Simulation summary

With r2SCAN+rVV10, we obtain for CsLiBr2 [P4/nmm] an effective mass of electrons of 0.37 m_e.